DFT results

Formula  Method  Remark  Result
Ni₃Sn₂ with Co substituted for 2 of the 12 Ni atoms and Pb for 2 of the 8 Sn atoms  DFT (r2SCAN)  it fails the test of stability  volume change on formation from the elements -14.21 %; formation energy -0.1101 eV/atom; energy above the convex hull of competing phases 0.0892 eV/atom
Ga-doped CuAl (Ga on 2/10 Al sites)  DFT (r2SCAN)  -  volume change on formation from the elements -2.08 %; formation energy -0.211 eV/atom; energy above the convex hull of competing phases 0.0013 eV/atom
Au2Pb with Zn on 6 of 16 Au sites  DFT (r2SCAN)  it fails the test of stability  volume change on formation from the elements -2.80 %; formation energy -0.0885 eV/atom; energy above the convex hull of competing phases 0.062 eV/atom
Cu₉In₄ with Zn substituted for 7 of the 36 Cu atoms and Sb for 3 of the 16 In atoms  DFT (r2SCAN)  it fails the test of stability  volume change on formation from the elements -8.02 %; formation energy 0.0222 eV/atom; energy above the convex hull of competing phases 0.10 eV/atom
Ni2In  DFT (r2SCAN)  -  volume change on formation from the elements -13.8 %; formation energy -2.994 kJ/mol; energy above the convex hull of competing phases 39 kJ/mol; Young's modulus 90.1 GPa; bulk modulus B 155 GPa; shear modulus 32 GPa
Ni3Sb  DFT (r2SCAN)  -  volume change on formation from the elements -20.6 %; formation energy -38.88 kJ/mol; energy above the convex hull of competing phases 10.4 kJ/mol; Young's modulus 160 GPa; bulk modulus B 188 GPa; shear modulus 59 GPa
Cu7In3 with Bi on 2 of 12 In sites  DFT (r2SCAN)  -  volume change on formation from the elements -9.84 %; formation energy 0.00813 eV/atom; energy above the convex hull of competing phases 0.039 eV/atom
Co-doped CuAl (Co on 2/10 Cu sites)  DFT (r2SCAN)  -  volume change on formation from the elements -1.70 %; formation energy -0.280 eV/atom; energy above the convex hull of competing phases 0.020 eV/atom
Au-doped Ni₃In₇ (Au on 1/6 Ni sites)  DFT (r2SCAN)  -  volume change on formation from the elements -8.88 %; formation energy -0.190 eV/atom; energy above the convex hull of competing phases 0.0089 eV/atom
Ag9In4 with Au on 7 of 36 Ag sites and Zn on 3 of 16 In sites  DFT (r2SCAN)  -  volume change on formation from the elements -5.07 %; formation energy -0.0970 eV/atom; energy above the convex hull of competing phases 0.029 eV/atom
PdAl with Zn substituted for 1 of the 12 Pd atoms and Sn for 2 of the 12 Al atoms  DFT (r2SCAN)  it fails the test of stability  volume change on formation from the elements -7.52 %; formation energy -0.7623 eV/atom; energy above the convex hull of competing phases 0.0681 eV/atom
Ag3Sb with Cu on 1 of 18 Ag sites  DFT (r2SCAN)  -  volume change on formation from the elements -6.86 %; formation energy 0.0608 eV/atom; energy above the convex hull of competing phases 0.061 eV/atom
Ni₃Sn₄ with Pt substituted for 1 of the 9 Ni atoms and In for 1 of the 12 Sn atoms  DFT (r2SCAN)  -  volume change on formation from the elements -11.4 %; formation energy -0.281 eV/atom; energy above the convex hull of competing phases 0.016 eV/atom
CuSn with Ni on 2 of 10 Cu sites  DFT (r2SCAN)  -  volume change on formation from the elements -6.29 %; formation energy -0.1026 eV/atom; energy above the convex hull of competing phases -0.0065 eV/atom
Al-doped NiIn (Al on 1/12 In sites)  DFT (r2SCAN)  -  volume change on formation from the elements -6.75 %; formation energy -0.2392 eV/atom; energy above the convex hull of competing phases 0.0210 eV/atom
Fe-doped Au₃In (Fe on 9/18 Au sites)  DFT (r2SCAN)  it fails the test of stability  volume change on formation from the elements -5.57 %; formation energy 0.0235 eV/atom; energy above the convex hull of competing phases 0.1585 eV/atom